DFT results

| Crystal | Symmetry | Theory | Result |
|---|---|---|---|
| Mg4SnS3Se2 | Imm2 | HISS | conventional cell volume (Z = 2) 403.4 Å³ |
| monoclinic BaLi$_2$Cs$_2$I$_6$ | C2/m, #12 | r2SCAN+rVV10 | volume of the unit cell 1053 Å³; number of atoms in the cell 22 |